DFT results

HSE06 gives scheelite LuNbO4 (+0.8% (001) biaxial strain) a lattice constant a of 5.187 Å, a lattice constant c of 10.81 Å, a density of 7.577 g/cm³, a mean distance to the nearest neighbour of 1.942 Å, a shortest distance from Nb to its first shell of neighbours of 1.865 Å and a longest distance from Nb to its first shell of neighbours of 1.865 Å.

Experiment gives Al (Fm-3m) a = 4.05 Å (fcc, 298 K, X-ray diffraction). optB86b-vdW predicts that fcc Al has a lattice constant a of 4.034 Å.

r²SCAN gives K2TaNbO6 (space group Cm) a lattice constant a of 5.673 Å, a lattice constant b of 5.664 Å and a lattice constant c of 8.000 Å.

r²SCAN predicts that Pb3S2Se (space group Immm, no. 71) has a lattice constant a of 4.270 Å, a lattice constant b of 6.050 Å, a lattice constant c of 12.82 Å, a density of 7.670 g/cm³ and a mean distance to the nearest neighbour of 2.991 Å.